DFT results

According to r2SCAN meta-GGA, Ti4Ga3Al (Pmmm) has a hull distance of 4 meV atom⁻¹, an E_coh of 4.36 eV/atom, a density of states at the Fermi energy of 0.64 per eV per atom, a γ_bare of 12.08 mJ/(mol K²) and a mass density of 5.70 g/cm³.